Compound; Symmetry; Case; Functional; Remark; Result
VFePt3; C2/c; -; DFT (r2SCAN); -; "E_hull 38 meV/atom; cohesive energy per atom 5.75 eV atom⁻¹; D(E_F) 0.73 per eV per atom; Sommerfeld parameter γ from the bare DOS at E_F 8.65 mJ/(mol K²); density 16 g/cm3; E_form (SOC) -0.456 eV atom⁻¹"
WNi₂RhPt₂; Pmc2₁; -; DFT (r2SCAN); -; "E_hull 80 meV/atom; cohesive energy per atom 5.82 eV atom⁻¹; D(E_F) 0.83 per eV per atom; Sommerfeld parameter γ from the bare DOS at E_F 11.70 mJ/(mol K²); density 16.22 g/cm3; E_form (SOC) -0.129 eV atom⁻¹"
RhAsP; P2₁/c; -; DFT (r2SCAN); -; "phonon entropy at 50 K 3.0 J/(mol K); phonon entropy at 100 K 15.9 J/(mol K); phonon entropy at 200 K 46.5 J/(mol K); phonon entropy at 298 K 71.1 J/(mol K); phonon entropy at 600 K 119.7 J/(mol K); phonon entropy at 1000 K 157.2 J/(mol K)"
BaZnO₂; Pnma; -; DFT (r2SCAN); -; "C_V at 50 K 23.2 J/(mol K); C_V at 100 K 48.4 J/(mol K); C_V at 200 K 75.6 J/(mol K); C_V at 298 K 86.8 J/(mol K); C_V at 600 K 96.0 J/(mol K); C_V at 1000 K 98.4 J/(mol K)"
Ca2LaAg2; P4/mbm; -; DFT (r2SCAN); -; "E_hull 36 meV/atom; cohesive energy per atom 2.99 eV atom⁻¹; D(E_F) 0.65 per eV per atom; Sommerfeld parameter γ from the bare DOS at E_F 7.70 mJ/(mol K²); density 4.91 g/cm3"
NiRuIrPt; P4mm; -; DFT (r2SCAN); -; "E_hull 54 meV/atom; cohesive energy per atom 5.98 eV atom⁻¹; D(E_F) 0.90 per eV per atom; Sommerfeld parameter γ from the bare DOS at E_F 8.48 mJ/(mol K²); density 16.89 g/cm3; E_form (SOC) -0.041 eV atom⁻¹"
BaZnP; C2/m; -; r²SCAN+rVV10; -; "E_hull 96 meV/atom; cohesive energy per atom 3.34 eV atom⁻¹; D(E_F) 0.14 per eV per atom; Sommerfeld parameter γ from the bare DOS at E_F 0.99 mJ/(mol K²); density 4.75 g/cm3"
Rb₂Hg₂PdCl₈; C2/m; -; r²SCAN+rVV10; -; "phonon entropy at 50 K 116 J/(mol K); phonon entropy at 100 K 252 J/(mol K); phonon entropy at 200 K 437 J/(mol K); phonon entropy at 298 K 556 J/(mol K); phonon entropy at 600 K 777 J/(mol K); phonon entropy at 1000 K 941 J/(mol K)"
TaFeB₄(112̄0) surface; P6/mmm; t_film = 6.2 Å; PBEsol+DMFT; -; electronic heat capacity coefficient 20.334 mJ/(mol K²)
Ba₂Pd₆GaSb; R3̄m; -; DFT (r2SCAN); -; "E_hull 64 meV/atom; cohesive energy per atom 4.07 eV atom⁻¹; D(E_F) 0.16 per eV per atom; Sommerfeld parameter γ from the bare DOS at E_F 3.9 mJ/(mol K²); density 7.83 g/cm3; E_form (SOC) -0.658 eV atom⁻¹"
AuZn3; -; -; DFT (r2SCAN); -; "volume change on formation from the elements -0.62 %; Δ_fH -69.28 kJ/mol; energy relative to the lowest-energy decomposition products -23.16 kJ/mol; Young's modulus E 88.100 GPa; bulk modulus B 116.7 GPa; G 32.1 GPa"
VMoP2; Imm2; -; PBEsol+DMFT; -; electronic heat capacity coefficient 5.952 mJ/(mol K²)
glassy SnO₂-In₂O₃ (molar ratio 75.8:24.2); -; -; r²SCAN+rVV10; a learned potential made the glass; "vibrational entropy (300 K) 2.48 k_B per atom; zero-point energy per atom 65.9 meV/atom"
RhZnIn; Cmcm; -; DFT (r2SCAN); -; "E_hull 39 meV/atom; cohesive energy per atom 3.51 eV atom⁻¹; D(E_F) 0.45 per eV per atom; Sommerfeld parameter γ from the bare DOS at E_F 3.15 mJ/(mol K²); density 9.42 g/cm3"
half-Heusler LuNiSb; -; -; DFT (r2SCAN); -; "C_V at 50 K 24.0 J/(mol K); C_V at 100 K 52.5 J/(mol K); C_V at 200 K 68.1 J/(mol K); C_V at 298 K 71.7 J/(mol K); C_V at 600 K 74.1 J/(mol K); C_V at 1000 K 74.4 J/(mol K)"
Ta₃V₃Ir₂; R32; -; DFT (r2SCAN); -; "E_hull 26 meV/atom; cohesive energy per atom 7.04 eV atom⁻¹; D(E_F) 0.43 per eV per atom; Sommerfeld parameter γ from the bare DOS at E_F 8.16 mJ/(mol K²); density 14.68 g/cm3; E_form (SOC) -0.546 eV atom⁻¹"